Calculated properties

| Formula | Symmetry | Theory | Remark | Result |
|---|---|---|---|---|
| CaLa2S4 | I-42d | SevenNet-0 (machine-learned potential) | - | unit cell volume 658.2 Å³; number of atoms in the cell 28 |
| trigonal Zr2Sn3S5Se5 | P3m1 | PBE+D3(BJ) | - | unit cell volume (Z = 1) 354.3 Å³ |
| Al5P3As2 | R3m | PBEsol | - | unit cell volume (hexagonal axes) 641.5 Å³; number of formula units Z 3 |
| tetragonal GeSiO4 | P-421m | CHGNet 0.3.0+D3(BJ) (machine-learned potential) | - | unit cell volume 104.4 Å³; number of formula units Z 2 |
| hexagonal HfCrAs | P-62m | r2SCAN+rVV10 | - | unit cell volume (9 atoms) 137.0 Å³ |
| tetragonal HfAuIn2 | P4/mmm | r²SCAN | - | unit cell volume (4 atoms) 81.08 Å³ |
| monoclinic Mg4Zn12TeSe15 | Cm | r2SCANh | - | unit cell volume 1531 Å³; number of formula units Z 2 |
| stannite-type Cu2CdSnSe4 | - | LDA | - | unit cell volume 375.7 Å³; number of formula units Z 2 |
| orthorhombic CaMgSeS | Amm2 | HSE06 | - | unit cell volume 383.3 Å³; number of formula units Z 4 |
| rhombohedral InGaNAs | R3m | LDA | - | unit cell volume (hexagonal axes, 24 atoms) 446.1 Å³; volume per atom 18.59 Å³ |
| tetragonal Fr2KMn2F7 | I4/mmm | r2SCAN+U | - | unit cell volume 436.3 Å³; number of atoms in the cell 24; volume per atom 18.18 Å³ |
| cubic Sn2HfRuO6 | Fm-3m | SCAN | doubtful: the run may have ended in a false, metastable or unconverged electronic or spin state | unit cell volume (40 atoms) 510.9 Å³; volume per atom 12.77 Å³ |